At the r²SCAN level, Au12Ca (I4/mmm, tetragonal) shows a CIELAB lightness L* of 82, a CIELAB a* of 6, a CIE b* of 15 and a CIE 1976 a,b chroma of 16. At the r²SCAN level, In2ZnHf4 (Cmmm, orthorhombic) shows a principal component of the electric field gradient at the zinc site of -1.00 ×10²¹ V/m², an asymmetry parameter of the electric field gradient at Zn of 0.40, an absolute value of the nuclear quadrupole coupling constant of zinc of 2.94 MHz, a highest ν_NQR(Zn) of 0.857 MHz, a principal component of the electric field gradient at the indium site of -5.27 ×10²¹ V/m² and an asymmetry parameter of the electric field gradient at In of 0.82. At the GGA-PBEsol level, the VTaSi(100) surface (P4/nmm, tetragonal) (12.3 Å thin film) shows a workfunction of 4.45 eV. According to PBEsol+D3, AuNa4I2Cl (P2/m, monoclinic) has a volume per atom of 26.7 Å3/atom. At the r²SCAN level, NbInSr2O6 (C2/m, monoclinic) shows a shortest Nb–O distance of 1.99 angstrom, a shortest In–O distance of 2.15 angstrom and a shortest Sr–O distance of 2.50 angstrom. At the r2SCAN with HSE06 band edges level, Al on Si's site in Ca3Al2Si3O12 (Ia-3d) (remark: further charges may be stable) shows a PL FWHM (300 K, electron capture, initial charge 0) of 0.77 eV. According to r²SCAN, In2Au5 (C2/c, monoclinic) has a volumetric mass density of 15.3 g cm⁻³. At the r²SCAN level, PtNaRbF6 (P312, trigonal) shows a mean Bader charge on rubidium atoms of 0.94 e, a mean Bader charge on sodium atoms of 0.91 e, a mean Bader charge on platinum atoms of 2.02 e and a mean Bader charge on fluorine atoms of -0.65 e. At the r2SCAN with HSE06 band edges level, a lutetium-on-strontium antisite defect (LuSr) in CuLuSrS3 (Cmcm, orthorhombic) (in the growth environment that most promotes this defect) shows a ΔHf (EF = E_VBM + Eg/2) of 0.94 eV. According to r2SCAN+U, CoDy2BaO5 (Pnma, orthorhombic) has an electron DOS effective mass of 4.7 m₀, an effective density of states in the conduction band at 300 K of 2.5e+20 cm⁻³, an energy offset of the next same-spin conduction band of 0.00 eV, an effective mass (holes) of 38 m₀, a mh* (DOS) of 20 m₀ and an effective valence band density of states (300 K) of 2.3e+21 cm⁻³. At the r²SCAN level, Cr3WNb4N4 (Amm2, orthorhombic) shows a maximum first-shell N–neighbour separation r_max of 2.344 angstrom. At the r²SCAN level, CaAg8Bi3 (P3m1) shows a density of states at the Fermi level with spin-orbit coupling of 0.28 per eV per atom.